First-principles data

1. Ti2IrSi2 in Immm: TM cell volume V 146.0 Å³, number of formula units Z 2
2. Mn3SiO8 in P2: r²SCAN+U unit-cell volume 105.0 Å³, number of formula units Z 1
3. LaLuAl2O6 in R32: PET-MAD-S 1.6 (machine-learned potential) cell volume V (hexagonal axes, Z = 3) 312.4 Å³
4. Sb8SeS11 in Pm: PBE+D3(BJ) unit cell volume 473.2 Å³, number of formula units Z 1
5. Mg3Pt2Cu in Cmmm: DFT (r2SCAN) conventional cell volume 184.9 Å³, number of atoms in the cell 12
6. Ti7NbC4 in R3m: DFT-PBE unit cell volume (hexagonal axes) 486.2 Å³, number of formula units Z 3, volume per atom 13.51 Å³
7. Y2SiSe in Cmcm: DFT (r2SCAN) volume of the conventional unit cell (Z = 4) 366.2 Å³
8. PtS2Cl2 in C2/m: rVV10 volume of the conventional unit cell (Z = 2) 213.1 Å³
9. NbPdCu in I4mm: DFT (r2SCAN) unit-cell volume 88.20 Å³, number of formula units Z 2
10. GdBiSO2 in Cm: MACE-MPA-0 (machine-learned potential) volume of the conventional unit cell 417.6 Å³, number of atoms in the cell 20
11. Pb3SnSeTe3 in P4/mmm: SCAN cell volume V 259.5 Å³, number of formula units Z 1
12. NaCaC2N in Cm: DFT (r2SCAN) unit cell volume 136.4 Å³, number of atoms in the cell 10